Computed values

amorphous In34Sn29Zn29Zr8 oxide; r²SCAN+rVV10 (remark: a learned potential made the glass); vibrational entropy at 300 K 2.60 k_B per atom; phonon zero-point energy 62.6 meV per atom
Ag in No. 194; a learned potential, harmonic, at constant volume, on a structure that the potential relaxed and DFT didn't; constant-volume heat capacity C$_{V}$ at 298 K (MLIP, harmonic approximation) 24.3 J/(mol K) [lab value: Ag (Fm-3m): heat capacity = 25.2 J/(mol K) (298 K)]
Pd$_{3}$Co in No. 166, at 10 GPa; PBEsol+DMFT; Sommerfeld constant 87.16 mJ/(mol K²)
RbV5Se8 in C2/m; DFT (r2SCAN); distance to the convex hull 0.0 meV per atom; energy of cohesion 4.24 eV per atom; DOS at the Fermi level 0.19 per eV per atom; unenhanced Sommerfeld coefficient γ 6.3 mJ/(mol K²); ρ 5.29 g/cm³
Sn$_{3}$Au$_{4}$CaBa$_{2}$ in No. 115; DFT (r2SCAN); distance to the convex hull 53 meV per atom; energy of cohesion 3.68 eV per atom; DOS at the Fermi level 0.40 per eV per atom; unenhanced Sommerfeld coefficient γ 9.3 mJ/(mol K²); ρ 8.93 g/cm³; energy of formation including the spin-orbit interaction -0.721 eV per atom
In$_{3}$AgSb$_{2}$Te$_{2}$ in No. 115; r²SCAN+rVV10; vibrational entropy at 50 K 78.4 J/(mol K); vibrational entropy at 100 K 168.8 J/(mol K); vibrational entropy at 200 K 290.4 J/(mol K); vibrational entropy at 298 K 366.4 J/(mol K); vibrational entropy at 600 K 504.0 J/(mol K); vibrational entropy at 1000 K 605.6 J/(mol K)
Ni$_{19}$Si$_{12}$ in No. 5; DFT (r2SCAN); distance to the convex hull 35 meV per atom; energy of cohesion 5.14 eV per atom; DOS at the Fermi level 0.50 per eV per atom; unenhanced Sommerfeld coefficient γ 36.9 mJ/(mol K²); ρ 6.83 g/cm³
Ru$_{6}$Ta$_{5}$Ti in No. 71; DFT (r2SCAN); distance to the convex hull 34 meV per atom; energy of cohesion 7.32 eV per atom; DOS at the Fermi level 0.77 per eV per atom; unenhanced Sommerfeld coefficient γ 21.7 mJ/(mol K²); ρ 13.94 g/cm³; energy of formation including the spin-orbit interaction -0.471 eV per atom
AlSr$_{2}$O$_{3}$F in No. 129; DFT (r2SCAN); isochoric molar heat capacity at 50 K 21.0 J/(mol K); isochoric molar heat capacity at 100 K 63.0 J/(mol K); isochoric molar heat capacity at 200 K 114.8 J/(mol K); isochoric molar heat capacity at 298 K 140.0 J/(mol K); isochoric molar heat capacity at 600 K 164.5 J/(mol K); isochoric molar heat capacity at 1000 K 170.8 J/(mol K)
Rb3Mn2Br8 in R-3m; r²SCAN+U+rVV10; distance to the convex hull 82 meV per atom; DOS at the Fermi level 0.58 per eV per atom; unenhanced Sommerfeld coefficient γ 17.9 mJ/(mol K²); ρ 3.69 g/cm³
Sn$_{2}$S$_{3}$ in No. 11; r²SCAN+rVV10; vibrational entropy at 50 K 24.5 J/(mol K); vibrational entropy at 100 K 63.0 J/(mol K); vibrational entropy at 200 K 127.0 J/(mol K); vibrational entropy at 298 K 171.5 J/(mol K); vibrational entropy at 600 K 255.5 J/(mol K); vibrational entropy at 1000 K 318.5 J/(mol K)
Cs4MgBi2 in P21/c; r²SCAN, quasi-harmonic to first order, at constant pressure, with the electrons' part, if any; C$_{p}$(300 K) from r2SCAN 178.5 J/(mol K)
AgRb$_{2}$F$_{5}$ in No. 123; DFT (r2SCAN); vibrational entropy at 50 K 48.0 J/(mol K); vibrational entropy at 100 K 117.6 J/(mol K); vibrational entropy at 200 K 219.2 J/(mol K); vibrational entropy at 298 K 288.8 J/(mol K); vibrational entropy at 600 K 420.8 J/(mol K); vibrational entropy at 1000 K 521.6 J/(mol K)
MAX-phase AlTi$_{2}$N, +1.12% shear, axes [0001] and [11-20]; PBEsol+DMFT; Sommerfeld constant 5.552 mJ/(mol K²) [lab value: unstrained AlTi2N (MAX phase, P63/mmc): Sommerfeld coefficient = 5.92 mJ/(mol K²) (low-temperature heat capacity)]
TiFe2Co in F-43m; DFT (r2SCAN); distance to the convex hull 40 meV per atom; energy of cohesion 4.90 eV per atom; DOS at the Fermi level 0.47 per eV per atom; unenhanced Sommerfeld coefficient γ 4.40 mJ/(mol K²); ρ 7.39 g/cm³
LaFeCN in P4/nmm, at 20 GPa; PBEsol+DMFT; Sommerfeld constant 4.136 mJ/(mol K²)
Si–La–O glass (31.9 at.% Si, 1.7 at.% La and 66.4 at.% O); r²SCAN+rVV10 (remark: a learned potential made the glass; the cells have voids); vibrational entropy at 300 K 1.74 k_B per atom; phonon zero-point energy 103 meV per atom
Yb4Ni13C4 in Cmmm; DFT (r2SCAN); energy of cohesion 4.96 eV per atom; DOS at the Fermi level 1.24 per eV per atom; unenhanced Sommerfeld coefficient γ 61.5 mJ/(mol K²); ρ 9.47 g/cm³; energy of formation including the spin-orbit interaction -0.263 eV per atom
NbRhPdPt in I-4m2; DFT (r2SCAN); distance to the convex hull 32 meV per atom; energy of cohesion 5.99 eV per atom; DOS at the Fermi level 0.67 per eV per atom; unenhanced Sommerfeld coefficient γ 6.32 mJ/(mol K²); ρ 13.62 g/cm³; energy of formation including the spin-orbit interaction -0.572 eV per atom
β-SiB$_{3}$; DFT (r2SCAN); vibrational entropy at 50 K 0.4 J/(mol K); vibrational entropy at 100 K 4.0 J/(mol K); vibrational entropy at 200 K 17.6 J/(mol K); vibrational entropy at 298 K 34.4 J/(mol K); vibrational entropy at 600 K 82.4 J/(mol K); vibrational entropy at 1000 K 127.6 J/(mol K)
Au$_{2}$NiSc$_{8}$ in No. 12; DFT (r2SCAN); distance to the convex hull 28 meV per atom; energy of cohesion 4.43 eV per atom; DOS at the Fermi level 0.46 per eV per atom; unenhanced Sommerfeld coefficient γ 12.0 mJ/(mol K²); ρ 5.84 g/cm³; energy of formation including the spin-orbit interaction -0.478 eV per atom
Sr3Bi2Te2S4 in R-3m; r²SCAN+rVV10; vibrational entropy at 50 K 66 J/(mol K); vibrational entropy at 100 K 174 J/(mol K); vibrational entropy at 200 K 333 J/(mol K); vibrational entropy at 298 K 436 J/(mol K); vibrational entropy at 600 K 624 J/(mol K); vibrational entropy at 1000 K 762 J/(mol K)
CrIn$_{2}$Te$_{4}$ in No. 164; r²SCAN+rVV10, harmonic, at constant volume; harmonic phonon specific heat C$_{ph}$ at 298 K using the r2SCAN functional 169.4 J/(mol K)
Zn$_{2}$AuBa$_{8}$ in No. 12; DFT (r2SCAN); distance to the convex hull 60 meV per atom; energy of cohesion 2.24 eV per atom; DOS at the Fermi level 1.02 per eV per atom; unenhanced Sommerfeld coefficient γ 26.5 mJ/(mol K²); ρ 4.89 g/cm³; energy of formation including the spin-orbit interaction -0.180 eV per atom
Ni3Al with Bi on 2 of 5 Al sites; DFT (r2SCAN) (remark: it fails the test of stability); ΔV/V on formation from the elements -14.0 %; formation enthalpy -0.153 eV/atom; energy with respect to the most stable combination of other phases 0.102 eV/atom
Pd$_{2}$NiTe$_{2}$ in No. 72, element: Te; PBEsol, harmonic, at constant volume; PBEsol harmonic phonon heat capacity C$_{V}$ at 298 K 120.0 J/(mol K)
Pt5Ge2 in P4/mmm; DFT (r2SCAN); distance to the convex hull 59 meV per atom; energy of cohesion 5.47 eV per atom; DOS at the Fermi level 0.13 per eV per atom; unenhanced Sommerfeld coefficient γ 2.10 mJ/(mol K²); ρ 16.86 g/cm³; energy of formation including the spin-orbit interaction -0.262 eV per atom
Ni5Al3 in Cmmm; DFT (r2SCAN); lowest zone-center optical phonon frequency (negative if imaginary) 126.0 cm^-1; directionally averaged linear coefficient of thermal expansion (CTE) at room temperature 10.29 10⁻⁶/K; heat-capacity-weighted average of the mode Grüneisen parameters at room temperature 1.758; heat capacity at room temperature under constant pressure 182.32 J/(mol K); entropy S at T = 298.15 K 198.96 J/(mol K)
MnCsF$_{4}$ in No. 85; r²SCAN+U; isochoric molar heat capacity at 50 K 42.6 J/(mol K); isochoric molar heat capacity at 100 K 78.0 J/(mol K); isochoric molar heat capacity at 200 K 114.0 J/(mol K); isochoric molar heat capacity at 298 K 129.6 J/(mol K); isochoric molar heat capacity at 600 K 143.4 J/(mol K); isochoric molar heat capacity at 1000 K 147.6 J/(mol K)
Mo$_{2}$N in No. 166, at 8 GPa; PBEsol+DMFT; Sommerfeld constant 4.671 mJ/(mol K²)
VIrAgO$_{6}$ in No. 163; DFT (r2SCAN); distance to the convex hull 102 meV per atom; energy of cohesion 4.77 eV per atom; DOS at the Fermi level 0.21 per eV per atom; unenhanced Sommerfeld coefficient γ 4.50 mJ/(mol K²); ρ 7.09 g/cm³; energy of formation including the spin-orbit interaction -1.260 eV per atom
Hf$_{3}$Se$_{2}$ in No. 139; r²SCAN+D4, harmonic; ω$_{upper}$/ω$_{lower}$ of the lowest phonon gap (r2SCAN, 1 if none) 1; phonon zero-point energy computed with the r2SCAN functional 26.3 meV per atom; S$_{vib}$(298 K, r2SCAN) 183.5 J/(mol K)